Compound; Symmetry; Functional; Volume per atom [Å³/atom]
triclinic K4MnRu4(CO3)8·8H2O; P-1; r2SCAN+U+rVV10; 10.8